First-principles data

According to DFT-r2SCAN, cubic Na2PtI6 (Fm-3m) has a cell volume V of 1381 Å³ and a number of atoms in the cell of 36. At the revPBE level, tetragonal Tl4CdI6 (P4/mnc) (remark: it relaxed far from the starting structure) shows a volume of the conventional unit cell of 1056 Å³ and a number of atoms in the cell of 22. According to MACE-MPA-0 (machine-learned potential), rhombohedral Mg2Zn3Te5 (R3m) has a conventional cell volume (hexagonal axes) of 953.8 Å³ and a number of formula units Z of 3. According to SCAN, Sr3CaHg2Ge2 (P-4m2) has a volume of the unit cell of 225.5 Å³ and a number of atoms in the cell of 8.